According to HSE06 + spin-orbit coupling, holes in the valence band of Ag₆Mo₂O₇ClF₃ [P3m1, no. 156] has a highest power factor over relaxation time (300 K) of 11 ×10¹⁰ W/(m K² s), a highest power factor over relaxation time (600 K) of 19 ×10¹⁰ W/(m K² s) and a highest power factor over relaxation time (900 K) of 23 ×10¹⁰ W/(m K² s). According to HSE06 + spin-orbit coupling, holes in the valence band of calcium magnesium oxide (Ca₃MgO₄) [Pmmm, no. 47] has a highest power factor over relaxation time (300 K) of 17 ×10¹⁰ W/(m K² s), a highest power factor over relaxation time (600 K) of 46 ×10¹⁰ W/(m K² s) and a highest power factor over relaxation time (900 K) of 68 ×10¹⁰ W/(m K² s). According to HSE06 + spin-orbit coupling, free carriers (electrons) in GaSi₃C₃N [Pm, no. 6] has a highest power factor over relaxation time (300 K) of 5.5 ×10¹⁰ W/(m K² s), a highest power factor over relaxation time (600 K) of 23 ×10¹⁰ W/(m K² s) and a highest power factor over relaxation time (900 K) of 49 ×10¹⁰ W/(m K² s). At the HSE06 + spin-orbit coupling level, holes in the valence band of strontium ye'elimite (Sr₄Al₆O₁₂(SO₄)) [I4̄3m, no. 217] shows a highest power factor over relaxation time (300 K) of 5.2 ×10¹⁰ W/(m K² s), a highest power factor over relaxation time (600 K) of 11 ×10¹⁰ W/(m K² s) and a highest power factor over relaxation time (900 K) of 14 ×10¹⁰ W/(m K² s). At the HSE06 + spin-orbit coupling level, free carriers (electrons) in lithium barium silicide (Li₂BaSi) [Pmmn, no. 59] shows a highest power factor over relaxation time (300 K) of 2.6 ×10¹⁰ W/(m K² s), a highest power factor over relaxation time (600 K) of 7.7 ×10¹⁰ W/(m K² s) and a highest power factor over relaxation time (900 K) of 16 ×10¹⁰ W/(m K² s). At the HSE06 + spin-orbit coupling level, free carriers (electrons) in YHSe [P6̄m2, no. 187] shows a highest power factor over relaxation time (300 K) of 4.3 ×10¹⁰ W/(m K² s), a highest power factor over relaxation time (600 K) of 24 ×10¹⁰ W/(m K² s) and a highest power factor over relaxation time (900 K) of 65 ×10¹⁰ W/(m K² s). According to HSE06 + spin-orbit coupling, free carriers (electrons) in potassium palladium sulfide (K₂PdS₂) [Immm, no. 71] has a highest power factor over relaxation time (300 K) of 25 ×10¹⁰ W/(m K² s), a highest power factor over relaxation time (600 K) of 49 ×10¹⁰ W/(m K² s) and a highest power factor over relaxation time (900 K) of 71 ×10¹⁰ W/(m K² s). At the r2SCAN + spin-orbit coupling level, free carriers (electrons) in ordered Mg₀.₅Zn₀.₅Te [Pmn2₁, no. 31] shows a highest power factor over relaxation time (300 K) of 10 ×10¹⁰ W/(m K² s), a highest power factor over relaxation time (600 K) of 34 ×10¹⁰ W/(m K² s) and a highest power factor over relaxation time (900 K) of 64 ×10¹⁰ W/(m K² s).